According to r²SCAN+rVV10, the HgAs2 (0001) surface (#164) has an E_vac − E_CBM (semilocal DFT) of 4.39 eV and a surface semilocal ionization energy of 4.84 eV.